Calculated properties

Formula & Symmetry & Method & States at the Fermi level [per eV per atom] \\
\hline
Ag3Ba2In & Cm, monoclinic & r2SCAN meta-GGA & 0.48 \\
Ta4NbW5 & P4/mmm & r2SCAN meta-GGA & 0.74 \\
IrMg4RhSi2 & P-6m2, hexagonal & r2SCAN meta-GGA & 0.18 \\
CuGeMg2 & P2_1/m, monoclinic & r2SCAN meta-GGA & 0.28 \\
Cr3MnPd12 & P4/mmm & r2SCAN meta-GGA & 1.26 \\
Nb2PdTa7 & P-1, triclinic & r2SCAN meta-GGA & 0.95 \\
HfZrPt2 & Amm2 & r2SCAN meta-GGA & 0.38 \\
CoCr3Ti2 & R-3m, rhombohedral & r2SCAN meta-GGA & 0.79 \\